Simulation summary

Stillinger-Weber (force field) run on Zn5S2Se2Te (R3m, no. 160), under biaxial strain of +3% in the (10-10) plane, other dimensions fixed finished: lowest optical phonon at the zone centre (negative if imaginary) = 46.00 cm⁻¹